First-principles data

* BeCdSn2As4 (I-4), lithium substitutional on cadmium: DD-RSH-CAM (0/1-) defect level above the top of the valence band 0.02 eV, (0/1-) defect level below the bottom of the conduction band 0.84 eV
* Nb4Co2N (Fd-3m): r2SCAN meta-GGA Nb 4d projected DOS at the Fermi level (states/eV per Nb atom) 0.47, Co 3d projected DOS at the Fermi level (states/eV per Co atom) 0.89, N 2p projected DOS at the Fermi level (states/eV per N atom) 0.043
* Ti3Ge(100) slab (I-4), terminated by Ti over Ge and Ti: r2SCAN meta-GGA electron work function 3.83 eV
* RuI3Cl (Cmcm): HSE06 hybrid DFT calculated band gap 0.78 eV